Calculated properties

Crystal; Symmetry; Method; Result
Ru4CuGa5; P4/mmm; r²SCAN+SOC; "volume of the conventional unit cell 134.3 Å³; number of formula units Z 1"
Hg2CuTi-type Mn2CoGe; -; MACE-MPA-0 (machine-learned potential); "volume of the unit cell (Z = 4) 190.2 Å³; volume per atom 11.89 Å³"
ordered Ba1.5Sr0.5N2Cl; P1; HSE06; conventional cell volume (10 atoms) 227.7 Å³
ScAl; P21/m; SG4; "unit-cell volume 79.09 Å³; number of formula units Z 2"